DFT results

compound, symmetry, theory, result, experimental value
MgPtCu₂, "P4/mmm, no. 123", DFT (r2SCAN), energy above hull (E_hull) 60 meV per atom; E_coh per atom 4.19 eV atom⁻¹; density of states at the Fermi level 0.20 per eV per atom; unenhanced Sommerfeld coefficient γ 1.84 mJ/(mol K²); crystallographic density Dx 10.62 g/cm³; heat of formation with spin-orbit effects included -0.379 eV atom⁻¹, -
Ti₂Pd₃Sb, "C2/m, no. 12", DFT (r2SCAN), energy above hull (E_hull) 112 meV per atom; E_coh per atom 4.57 eV atom⁻¹; density of states at the Fermi level 0.76 per eV per atom; unenhanced Sommerfeld coefficient γ 10.68 mJ/(mol K²); crystallographic density Dx 9.09 g/cm³; heat of formation with spin-orbit effects included -0.531 eV atom⁻¹, -
MnUSe4, P2/m, r²SCAN+rVV10, energy above hull (E_hull) 92 meV per atom; E_coh per atom 4.40 eV atom⁻¹; density of states at the Fermi level 0.29 per eV per atom; unenhanced Sommerfeld coefficient γ 4.14 mJ/(mol K²); crystallographic density Dx 6.51 g/cm³; heat of formation with spin-orbit effects included -1.043 eV atom⁻¹, -
Zr3Ta2Ga3, P63/mcm, DFT (r2SCAN), energy above hull (E_hull) 3 meV per atom; E_coh per atom 5.73 eV atom⁻¹; density of states at the Fermi level 0.37 per eV per atom; unenhanced Sommerfeld coefficient γ 7.04 mJ/(mol K²); crystallographic density Dx 9.35 g/cm³; heat of formation with spin-orbit effects included -0.543 eV atom⁻¹, -
NbNi₁₅Sb₄, "P4/mmm, no. 123", DFT (r2SCAN), energy above hull (E_hull) 39 meV per atom; E_coh per atom 4.44 eV atom⁻¹; density of states at the Fermi level 0.71 per eV per atom; unenhanced Sommerfeld coefficient γ 33.6 mJ/(mol K²); crystallographic density Dx 9.70 g/cm³; heat of formation with spin-orbit effects included -0.117 eV atom⁻¹, -
Cu₄MnCl₆F, "F-43m, no. 216", r²SCAN+U, energy above hull (E_hull) 113 meV per atom; density of states at the Fermi level 0.67 per eV per atom; unenhanced Sommerfeld coefficient γ 18.8 mJ/(mol K²); crystallographic density Dx 3.35 g/cm³, -
Sc3Hf4TaN8, R-3m, DFT (r2SCAN), energy above hull (E_hull) 48 meV per atom; E_coh per atom 7.19 eV atom⁻¹; density of states at the Fermi level 0.26 per eV per atom; unenhanced Sommerfeld coefficient γ 9.6 mJ/(mol K²); crystallographic density Dx 10.47 g/cm³; heat of formation with spin-orbit effects included -1.950 eV atom⁻¹, -
TiFe2Ni9, P4/mmm, DFT (r2SCAN), energy above hull (E_hull) 22 meV per atom; E_coh per atom 4.88 eV atom⁻¹; density of states at the Fermi level 0.61 per eV per atom; unenhanced Sommerfeld coefficient γ 17.3 mJ/(mol K²); crystallographic density Dx 8.62 g/cm³, -
ScNi2B, P6222, DFT (r2SCAN), energy above hull (E_hull) 32 meV per atom; E_coh per atom 5.45 eV atom⁻¹; density of states at the Fermi level 0.19 per eV per atom; unenhanced Sommerfeld coefficient γ 1.76 mJ/(mol K²); crystallographic density Dx 5.97 g/cm³, -
LaRh₄Se₈, "R-3m, no. 166", DFT (r2SCAN), energy above hull (E_hull) 89 meV per atom; E_coh per atom 4.31 eV atom⁻¹; density of states at the Fermi level 0.67 per eV per atom; unenhanced Sommerfeld coefficient γ 20.5 mJ/(mol K²); crystallographic density Dx 6.39 g/cm³, -
Ni₄AuIn, "F-43m, no. 216", DFT (r2SCAN), energy above hull (E_hull) 112 meV per atom; E_coh per atom 4.05 eV atom⁻¹; density of states at the Fermi level 0.77 per eV per atom; unenhanced Sommerfeld coefficient γ 10.92 mJ/(mol K²); crystallographic density Dx 11.56 g/cm³; heat of formation with spin-orbit effects included 0.013 eV atom⁻¹, -
Fe₆Co₂N, "I4/mmm, no. 139", DFT (r2SCAN), energy above hull (E_hull) 67 meV per atom; E_coh per atom 4.77 eV atom⁻¹; density of states at the Fermi level 0.42 per eV per atom; unenhanced Sommerfeld coefficient γ 9.00 mJ/(mol K²); crystallographic density Dx 7.69 g/cm³, -
Sr₃Pt₃Zn₂, "Cmcm, no. 63", DFT (r2SCAN), energy above hull (E_hull) 31 meV per atom; E_coh per atom 3.96 eV atom⁻¹; density of states at the Fermi level 0.35 per eV per atom; unenhanced Sommerfeld coefficient γ 6.56 mJ/(mol K²); crystallographic density Dx 8.79 g/cm³; heat of formation with spin-orbit effects included -0.744 eV atom⁻¹, -
WMnFe₄, "F-43m, no. 216", DFT (r2SCAN), energy above hull (E_hull) 81 meV per atom; E_coh per atom 4.90 eV atom⁻¹; density of states at the Fermi level 0.60 per eV per atom; unenhanced Sommerfeld coefficient γ 8.52 mJ/(mol K²); crystallographic density Dx 10.14 g/cm³; heat of formation with spin-orbit effects included 0.087 eV atom⁻¹, -
Cr₃MnAs₄, "P2/m, no. 10", DFT (r2SCAN), energy above hull (E_hull) 2 meV per atom; E_coh per atom 3.56 eV atom⁻¹; density of states at the Fermi level 0.25 per eV per atom; unenhanced Sommerfeld coefficient γ 4.64 mJ/(mol K²); crystallographic density Dx 6.17 g/cm³, -
Nb₂Be₁₇, "R-3m, no. 166", DFT (r2SCAN), energy above hull (E_hull) 0.0 meV per atom; E_coh per atom 4.29 eV atom⁻¹; density of states at the Fermi level 0.20 per eV per atom; unenhanced Sommerfeld coefficient γ 9.1 mJ/(mol K²); crystallographic density Dx 3.35 g/cm³, density 3.2 g/cm³
FeCoAl₂, "Pmma, no. 51", DFT (r2SCAN), energy above hull (E_hull) 41 meV per atom; E_coh per atom 4.49 eV atom⁻¹; density of states at the Fermi level 0.47 per eV per atom; unenhanced Sommerfeld coefficient γ 4.44 mJ/(mol K²); crystallographic density Dx 5.94 g/cm³, -
LaPt₄Sn, "F-43m, no. 216", DFT (r2SCAN), energy above hull (E_hull) 99 meV per atom; E_coh per atom 5.77 eV atom⁻¹; density of states at the Fermi level 0.65 per eV per atom; unenhanced Sommerfeld coefficient γ 9.24 mJ/(mol K²); crystallographic density Dx 15.05 g/cm³; heat of formation with spin-orbit effects included -0.751 eV atom⁻¹, -
LaFeGa₃, "Pm-3m, no. 221", DFT (r2SCAN), energy above hull (E_hull) 152 meV per atom; E_coh per atom 3.84 eV atom⁻¹; density of states at the Fermi level 0.33 per eV per atom; unenhanced Sommerfeld coefficient γ 3.90 mJ/(mol K²); crystallographic density Dx 6.81 g/cm³, -
V₆O₁₃, "Cm, no. 8", r²SCAN+U, energy above hull (E_hull) 0.0 meV per atom; density of states at the Fermi level 0.06 per eV per atom; unenhanced Sommerfeld coefficient γ 2.9 mJ/(mol K²); crystallographic density Dx 3.92 g/cm³, V6O13 (C2/m): density 3.91 g/cm³
Ce₆PuCoSn₂, "Fm-3m, no. 225", DFT (r2SCAN), energy above hull (E_hull) 5 meV per atom; E_coh per atom 4.34 eV atom⁻¹; density of states at the Fermi level 0.57 per eV per atom; unenhanced Sommerfeld coefficient γ 13.5 mJ/(mol K²); crystallographic density Dx 8.74 g/cm³; heat of formation with spin-orbit effects included -0.503 eV atom⁻¹, -
Ag₂GaGeTe₄, "I-4, no. 82", r²SCAN+rVV10, energy above hull (E_hull) 75 meV per atom; E_coh per atom 3.04 eV atom⁻¹; density of states at the Fermi level 0.64 per eV per atom; unenhanced Sommerfeld coefficient γ 12.00 mJ/(mol K²); crystallographic density Dx 5.77 g/cm³; heat of formation with spin-orbit effects included -0.103 eV atom⁻¹, -
Ba₆IrAu₂, "Pnnm, no. 58", DFT (r2SCAN), energy above hull (E_hull) 0.0 meV per atom; E_coh per atom 3.40 eV atom⁻¹; density of states at the Fermi level 0.54 per eV per atom; unenhanced Sommerfeld coefficient γ 11.52 mJ/(mol K²); crystallographic density Dx 5.55 g/cm³; heat of formation with spin-orbit effects included -0.467 eV atom⁻¹, -
ZrNi5P, P4/mmm, DFT (r2SCAN), energy above hull (E_hull) 98 meV per atom; E_coh per atom 5.08 eV atom⁻¹; density of states at the Fermi level 0.50 per eV per atom; unenhanced Sommerfeld coefficient γ 8.19 mJ/(mol K²); crystallographic density Dx 7.96 g/cm³, -